ScMgPd4Ga2 intermetallic in P4/mmm, no. 123 by r²SCAN → colour CIELAB (L*) 71, colour CIELAB (a*) 1, colour CIELAB (b*) 4, colour CIELAB (C*) 4
BaSrMgSn intermetallic in F-43m, no. 216 by r²SCAN → colour CIELAB (L*) 80, colour CIELAB (a*) -3, colour CIELAB (b*) -8, colour CIELAB (C*) 8
CaPtGaAl2 intermetallic in I4mm, no. 107 by r²SCAN → colour CIELAB (L*) 83, colour CIELAB (a*) 1, colour CIELAB (b*) 7, colour CIELAB (C*) 7
Ba8PdPt2In intermetallic in P2/m, no. 10 by r²SCAN → colour CIELAB (L*) 79, colour CIELAB (a*) -6, colour CIELAB (b*) 32, colour CIELAB (C*) 32
La2Ru intermetallic in C2/m, no. 12 by r²SCAN+rVV10 → colour CIELAB (L*) 80, colour CIELAB (a*) -1, colour CIELAB (b*) 0.00, colour CIELAB (C*) 1
Au5In2Al intermetallic in Cm, no. 8 by r²SCAN → colour CIELAB (L*) 89, colour CIELAB (a*) -1, colour CIELAB (b*) 4, colour CIELAB (C*) 4
SrPd2Zn3 intermetallic in P6/mmm, no. 191 by r²SCAN → colour CIELAB (L*) 87, colour CIELAB (a*) -6, colour CIELAB (b*) 23, colour CIELAB (C*) 24
Mg6AgGa intermetallic in I4/mmm, no. 139 by r²SCAN → colour CIELAB (L*) 95, colour CIELAB (a*) 0.00, colour CIELAB (b*) 0.00, colour CIELAB (C*) 0.00
Zr4C2O in C2/m by r²SCAN → colour CIELAB (L*) 72, colour CIELAB (a*) 4, colour CIELAB (b*) 6, colour CIELAB (C*) 7
CuAu6In2 intermetallic in P42/mnm, no. 136 by r²SCAN → colour CIELAB (L*) 89, colour CIELAB (a*) 0.00, colour CIELAB (b*) 7, colour CIELAB (C*) 7
scandium magnesium germanide ScMgGe in P-62m, no. 189 by r²SCAN → colour CIELAB (L*) 77, colour CIELAB (a*) -1, colour CIELAB (b*) -3, colour CIELAB (C*) 3
CaVB4 in P6/mmm by r²SCAN → colour CIELAB (L*) 72, colour CIELAB (a*) 2, colour CIELAB (b*) -3, colour CIELAB (C*) 4
Zr3As2P in P-3m1, no. 164 by r²SCAN → colour CIELAB (L*) 70, colour CIELAB (a*) -1, colour CIELAB (b*) -3, colour CIELAB (C*) 4
samarium iridium boride SmIr3B2 in P6/mmm, no. 191 by r²SCAN → colour CIELAB (L*) 79, colour CIELAB (a*) -1, colour CIELAB (b*) 8, colour CIELAB (C*) 8
palladium thallium phosphide Pd5TlP in P4/mmm, no. 123 by r²SCAN → colour CIELAB (L*) 83, colour CIELAB (a*) -4, colour CIELAB (b*) 5, colour CIELAB (C*) 6
Ti3WIr2 intermetallic in P4/mmm, no. 123 by r²SCAN → colour CIELAB (L*) 80, colour CIELAB (a*) 2, colour CIELAB (b*) 3, colour CIELAB (C*) 4
Ba2Zn2Sn3 in Cmcm by r²SCAN → colour CIELAB (L*) 81, colour CIELAB (a*) 0.00, colour CIELAB (b*) 3, colour CIELAB (C*) 3
La3Mg2Au3Sn intermetallic in Amm2, no. 38 by r²SCAN → colour CIELAB (L*) 80, colour CIELAB (a*) -2, colour CIELAB (b*) 3, colour CIELAB (C*) 4
Tm5NiPb3 intermetallic in P63/mcm, no. 193 by r²SCAN → colour CIELAB (L*) 74, colour CIELAB (a*) 5, colour CIELAB (b*) -4, colour CIELAB (C*) 6
Co3Ni2 in R-3m by r²SCAN → colour CIELAB (L*) 84, colour CIELAB (a*) 1, colour CIELAB (b*) 2, colour CIELAB (C*) 2
Ti3Nb3Pt2 intermetallic in R32, no. 155 by r²SCAN → colour CIELAB (L*) 86, colour CIELAB (a*) -1, colour CIELAB (b*) 4, colour CIELAB (C*) 5
TmNiSn intermetallic in Pnma, no. 62 by r²SCAN → colour CIELAB (L*) 73, colour CIELAB (a*) 5, colour CIELAB (b*) 3, colour CIELAB (C*) 5
ZrGa2Al3 intermetallic in C2/c, no. 15 by r²SCAN → colour CIELAB (L*) 83, colour CIELAB (a*) 0.00, colour CIELAB (b*) -1, colour CIELAB (C*) 1
barium strontium germanide Ba2SrGe2 in C2/c, no. 15 by r²SCAN → colour CIELAB (L*) 71, colour CIELAB (a*) 0.00, colour CIELAB (b*) -8, colour CIELAB (C*) 8
YScPd2Ga2 in P-3m1 by r²SCAN → colour CIELAB (L*) 74, colour CIELAB (a*) 6, colour CIELAB (b*) 6, colour CIELAB (C*) 8
strontium gallium tin arsenide Sr2GaSnAs in P21/m, no. 11 by r²SCAN+rVV10 → colour CIELAB (L*) 68, colour CIELAB (a*) -1, colour CIELAB (b*) 0.00, colour CIELAB (C*) 1
Sc3CoGa5 intermetallic in P-62m, no. 189 by r²SCAN → colour CIELAB (L*) 78, colour CIELAB (a*) 2, colour CIELAB (b*) 5, colour CIELAB (C*) 5
calcium platinum aluminum germanide Ca2Pt3Al4Ge in P-4m2, no. 115 by r²SCAN → colour CIELAB (L*) 87, colour CIELAB (a*) -5, colour CIELAB (b*) 8, colour CIELAB (C*) 9
Ti4InC2S in P-6m2, no. 187 by r²SCAN → colour CIELAB (L*) 76, colour CIELAB (a*) 0.00, colour CIELAB (b*) 8, colour CIELAB (C*) 8
Ba2Ag5Zn3 intermetallic in P-4m2, no. 115 by r²SCAN → colour CIELAB (L*) 88, colour CIELAB (a*) -3, colour CIELAB (b*) 5, colour CIELAB (C*) 6
scandium molybdenum silicide Sc3Mo2Si3 in P63/mcm, no. 193 by r²SCAN → colour CIELAB (L*) 78, colour CIELAB (a*) 0.00, colour CIELAB (b*) 4, colour CIELAB (C*) 4
ScHf3Al8 intermetallic in P3m1, no. 156 by r²SCAN → colour CIELAB (L*) 80, colour CIELAB (a*) -1, colour CIELAB (b*) 1, colour CIELAB (C*) 2